Calculated properties

With DFT-PBEsol, we obtain for CdMgZn2O4 (Pm, monoclinic) a volume of the unit cell of 103.0 Å³, a number of formula units Z of 1 and a volume per atom of 12.87 Å³.

Calculations on VMoO5 (P4/n) with r2SCAN+U+rVV10 yield a volume of the unit cell (14 atoms) of 177.2 Å³.